Computed values

compound; symmetry; case; functional; remark; result
SrPdAgSi2; I-4m2; -; r2SCAN; -; "width of hyperbolic range 0.00 eV; mean interband ε2 from 800 to 2500 nm 21"
Mg2TiTaN4; P2/m; -; r2SCAN; -; elastic constant (C46) -12.2 GPa
Sr₂MnZnO₂S₂; Cm; -; PBEsol; -; bulk modulus 68 GPa
Ti₄NbIr₃; Pmmm; recoil-free γ-ray resonance absorption by iridium-193; r2SCAN; -; mean isomer shift against Ir metal 1.37 mm/s
TiGaAl; I4₁/amd; -; r2SCAN; -; "plasma frequency 3.30 eV; rms Fermi velocity 4.61 ×10⁵ m/s; resistivity times mean free path 22.0 ×10⁻¹⁶ Ω m²; lowest plasma frequency 2.70 eV; highest plasma frequency 3.57 eV; resistivity times mean free path along best axis 18.6 ×10⁻¹⁶ Ω m²"
Ba₃O₂S; P-3m1; -; r2SCAN; -; "electronic permittivity 4.24; ionic permittivity 39.7; refractive index 2.06; birefringence 0.004; reflectance below the gap 0.120; electronic polarisability 18.4 Å³ per formula unit"
4H-AlN; P63mc; -; r2SCAN; -; "largest longitudinal e 0.99 C/m²; largest longitudinal d 2.8 pC/N; largest shear d 3.7 pC/N; size of hydrostatic d 0.3 pC/N; largest longitudinal g 35.3 mV m/N; largest thickness coupling k2 2.9 %"
DyH₂(111) [Fm-3m] on top of CaHCl(001) [P4/nmm]; -; -; r2SCAN+rVV10; this method failed a lab check: work of separation; work of separation 0.263 J/m²
BiAlPAs; Cc; -; HSE06; -; lowest optical phonon at the zone centre (negative if imaginary) 49.49 cm⁻¹
Y₂AuO₂; I4/mmm; -; r2SCAN; -; "wavelength (dip in reflectance) 540 nm; reflectance (dip in reflectance) 9 %"
Sr₂NiBr₆; P2₁/c; -; r2SCAN+U+rVV10; -; "Neel temperature 3.3 K; mean field temperature 4.6 K; Curie Weiss temperature -4.4 K; magnon bandwidth 1.2 meV; fastest magnon speed 0.95 km/s; slowest magnon speed 0.42 km/s"
Sc₂Pt₂In₃Ge; Cm; -; r2SCAN; -; resistivity times mean free path along worst axis 33.3 ×10⁻¹⁶ Ω m²
WIr₃–SiGe(100) interface; -; -; r2SCAN with HSE06 band edges; this method failed its lab check; "electron barrier 0.89 eV; hole barrier 0.14 eV"
Li₅AlS₄; P2₁/m; -; r2SCAN; -; "energy above hull 10 meV/atom; cohesive energy 3.82 eV/atom; density 1.89 g/cm³"
Sc₂Ni₄Al₃; Cmce; -; r2SCAN; -; "absorption of a small sphere in water (400 to 700 nm) 19 μm²/μm³; absorption of a small sphere in water (700 to 1350 nm) 5.6 μm²/μm³"
Au₂CuSn; Fm-3m; -; LDA; -; energy of formation 0.0 eV per atom
BaVSSe₂; Amm2; treated as non-magnetic; r2SCAN; -; energy relative to the ferromagnetic start 155.7 meV per V atom
Ti₃V₁₃; Amm2; -; r2SCAN; -; "states at the Fermi level per eV per atom of its element (Ti 3d) 1.02; states at the Fermi level per eV per atom of its element (V 3d) 1.01"
BaTeO₄; I4₁/a; -; r2SCAN; -; "electron mass (in the ab plane) 0.57 m_e; electron mass (along c) 0.52 m_e"
BaAsS3; Pna21; -; r2SCAN+rVV10; -; "electrons per atom (filled shells, Ba 5p) 6.0; band centre from the Fermi level (filled shells, Ba 5p) -12.21 eV; electrons per atom (filled shells, As 4s) 1.6; band centre from the Fermi level (filled shells, As 4s) -11.73 eV; electrons per atom (filled shells, As 4p) 2.8; electrons per atom (filled shells, S 3p) 4.8"
InGa₂Al₃Sb₆; R3; -; r2SCAN; -; volume 30 Å³ per atom
Mg4Mo6O15; Fmm2; -; HSE06; -; theoretical band gap 2.6 eV
Nb3B2; P4/mbm; interstitial S; r2SCAN; with one B atom pushed out of its site; volume that one added S atom takes up 16.8 Å³
C6H6F4N2O3; P21; -; r2SCAN+rVV10; -; "hole mass (along a) 1.4 m_e; hole mass (along b) 20 m_e"